Ca<sub>3</sub>Mg<sub>3</sub>O<sub>12</sub>Te<sub>2</sub> (No. 230)
functional: r2SCAN+rVV10
cell volume V (160 atoms): 1987 Å³
volume per atom: 12.42 Å³

Zr4TcZn3 (Im-3m)
functional: r²SCAN
conventional cell volume: 291.5 Å³
number of atoms in the cell: 16

Cu<sub>5</sub>Ni<sub>2</sub> (No. 12)
functional: r²SCAN
unit cell volume: 155.7 Å³
number of atoms in the cell: 14
volume per atom: 11.12 Å³

RbClO4 (P4/nbm)
functional: r²SCAN
unit cell volume (Z = 2): 206.3 Å³

Al<sub>3</sub>MgZn<sub>2</sub> (No. 65)
functional: PBEsol+D3(BJ)
volume of the unit cell: 188.1 Å³
number of atoms in the cell: 12
volume per atom: 15.67 Å³

GeIr (No. 194)
functional: SOGGA
unit-cell volume (Z = 2): 63.49 Å³

OPb (No. 72)
functional: r2SCAN+rVV10
conventional cell volume: 309.4 Å³
number of formula units Z: 8
volume per atom: 19.34 Å³

Cd<sub>3</sub>MgSe<sub>3</sub>Te (No. 25)
functional: MACE-MPA-0 (machine-learned potential)
volume of the unit cell (8 atoms): 195.2 Å³

LuNbSe<sub>4</sub> (No. 15)
functional: r²SCAN
cell volume: 580.5 Å³
number of formula units Z: 4

Cd<sub>4</sub>P<sub>3</sub>Rb (No. 166)
functional: r2SCAN+rVV10
cell volume (hexagonal axes, 24 atoms): 597.1 Å³

TaWRe (I4mm)
functional: r²SCAN
volume of the unit cell (6 atoms): 96.72 Å³

tetragonal O<sub>3</sub>SrTi (No. 140)
functional: CHGNet 0.3.0+D3(BJ) (machine-learned potential)
volume of the unit cell: 239.9 Å³
number of atoms in the cell: 20

K4NbO4 (I-4)
functional: r²SCAN
unit cell volume (Z = 2): 477.5 Å³
volume per atom: 26.53 Å³

AuGa<sub>2</sub>Rh<sub>2</sub> (No. 127)
functional: r²SCAN
cell volume V (Z = 2): 147.6 Å³

PRh<sub>4</sub>Si (No. 166)
functional: optB88-vdW
volume of the unit cell (hexagonal axes): 262.0 Å³
number of atoms in the cell: 18
volume per atom: 14.56 Å³

Li8Sb2O9 (P-1)
functional: r²SCAN
conventional cell volume (Z = 1): 189.4 Å³

CLaS (No. 12)
functional: DFT-LDA
unit cell volume: 251.0 Å³
number of atoms in the cell: 12

CuF<sub>6</sub>Ge (No. 2)
functional: r²SCAN
unit cell volume (8 atoms): 93.48 Å³

NaTe<sub>3</sub>Zr<sub>3</sub> (No. 176)
functional: r2SCAN+rVV10
cell volume V: 404.7 Å³
number of formula units Z: 2
volume per atom: 28.91 Å³

Al<sub>6</sub>Cu<sub>3</sub>Ni (No. 38)
functional: PET-OMat-S (machine-learned potential)
volume of the unit cell (Z = 2): 275.2 Å³

Li7TlSe2 (I4/mmm)
functional: GGA-PBE
unit cell volume: 368.4 Å³
number of formula units Z: 2

HfMn2Ni9 (P4/mmm)
functional: r²SCAN
unit cell volume (12 atoms): 140.4 Å³

Sr(SCN)2 (C2/c)
functional: HSE
conventional cell volume: 551.9 Å³
number of formula units Z: 4

Al<sub>2</sub>O<sub>3</sub> (No. 148)
functional: MACE-MPA-0 (machine-learned potential)
cell volume (hexagonal axes, Z = 6): 275.7 Å³